Y$_{2}$MgHfO$_{6}$ [P2$_{1}$/c, monoclinic]
functional: r²SCAN
r2SCAN gap without the coupling: 5.32 eV

SbSe$_{6}$IF$_{6}$ [P2/c, monoclinic]
functional: r²SCAN
r2SCAN gap without the coupling: 1.71 eV

BaSrMgTeO6 [F-43m]
functional: r²SCAN
r2SCAN gap without the coupling: 3.14 eV

Cs2YbP2O7 [Cm]
functional: r²SCAN
r2SCAN gap without the coupling: 0.19 eV

Na$_{2}$SnGeP$_{2}$ [P3m1, trigonal]
functional: r²SCAN
r2SCAN gap without the coupling: 0.79 eV

UO2(H2PO2)2·H2O [P21/c]
functional: r²SCAN
r2SCAN gap without the coupling: 2.85 eV

Rb$_{3}$Mg$_{2}$PaO$_{6}$ [C2/m, monoclinic]
functional: r²SCAN
r2SCAN gap without the coupling: 3.60 eV

RbLa(CO$_{3}$)$_{2}$ [C2/c, monoclinic]
functional: r²SCAN
r2SCAN gap without the coupling: 4.88 eV